First-principles data

Q: What does r2SCAN with spin–orbit coupling give for Cs₂K₂SI₂ (space group I4/mmm, No. 139)?
A: The valence-band spin splitting is 0.00 meV, the spin-splitting parameter α of the valence band is 0.00 eV Å, the spin splitting of the conduction band is 0.00 meV and the spin-splitting coefficient α for conduction electrons is 0.00 eV Å.

Q: What does r2SCAN with spin–orbit coupling give for FrGaH4 (space group P42/nmc)?
A: The valence-band spin splitting is 0.00 meV, the spin-splitting parameter α of the valence band is 0.00 eV Å, the spin splitting of the conduction band is 0.00 meV and the spin-splitting coefficient α for conduction electrons is 0.00 eV Å.

Task: estimate the r2SCAN with spin–orbit coupling result for RhPoBr (space group C2/m).
Answer: valence-band spin splitting 0.00 meV, spin-splitting parameter α of the valence band 0.00 eV Å, spin splitting of the conduction band 0.00 meV and spin-splitting coefficient α for conduction electrons 0.00 eV Å

Q: What does r2SCAN with spin–orbit coupling give for RbVO₂(HPO₄) (space group Pbca, No. 61)?
A: The valence-band spin splitting is 0.00 meV, the spin-splitting parameter α of the valence band is 0.00 eV Å, the spin splitting of the conduction band is 0.00 meV and the spin-splitting coefficient α for conduction electrons is 0.00 eV Å.

Q: What does r2SCAN with spin–orbit coupling give for LaBr₃ (space group Cmcm, No. 63)?
A: The valence-band spin splitting is 0.00 meV, the spin-splitting parameter α of the valence band is 0.00 eV Å, the spin splitting of the conduction band is 0.00 meV and the spin-splitting coefficient α for conduction electrons is 0.00 eV Å.

Task: estimate the r2SCAN with spin–orbit coupling result for BaAu(HF₂)F₄ (space group P-1, No. 2).
Answer: valence-band spin splitting 0.00 meV, spin-splitting parameter α of the valence band 0.00 eV Å, spin splitting of the conduction band 0.00 meV and spin-splitting coefficient α for conduction electrons 0.00 eV Å

Task: estimate the r2SCAN with spin–orbit coupling result for Sr2P2S6·10H2O (space group P-1).
Answer: valence-band spin splitting 0.00 meV, spin-splitting parameter α of the valence band 0.00 eV Å, spin splitting of the conduction band 0.00 meV and spin-splitting coefficient α for conduction electrons 0.00 eV Å

Q: What does r2SCAN with spin–orbit coupling give for Mg(NO3)2·6H2O (space group P21/c)?
A: The valence-band spin splitting is 0.00 meV, the spin-splitting parameter α of the valence band is 0.00 eV Å, the spin splitting of the conduction band is 0.00 meV and the spin-splitting coefficient α for conduction electrons is 0.00 eV Å.

Task: estimate the r2SCAN with spin–orbit coupling result for C14H14IN3 (space group P-1).
Answer: valence-band spin splitting 0.00 meV, spin-splitting parameter α of the valence band 0.00 eV Å, spin splitting of the conduction band 0.00 meV and spin-splitting coefficient α for conduction electrons 0.00 eV Å

Q: What does r2SCAN with spin–orbit coupling give for Tl₃Bi₂Cl₉ (space group P321, No. 150)?
A: The valence-band spin splitting is 0.00 meV, the spin splitting of the conduction band is 19 meV and the spin-splitting coefficient α for conduction electrons is 0.29 eV Å.

Q: What does r2SCAN with spin–orbit coupling give for Ni(SeO3)2 (space group P21/c)?
A: The valence-band spin splitting is 0.00 meV, the spin-splitting parameter α of the valence band is 0.00 eV Å, the spin splitting of the conduction band is 0.00 meV and the spin-splitting coefficient α for conduction electrons is 0.00 eV Å.

Q: What does r2SCAN with spin–orbit coupling give for CsLaTeCl₂ (space group Cmcm, No. 63)?
A: The valence-band spin splitting is 0.00 meV, the spin-splitting parameter α of the valence band is 0.00 eV Å, the spin splitting of the conduction band is 0.00 meV and the spin-splitting coefficient α for conduction electrons is 0.00 eV Å.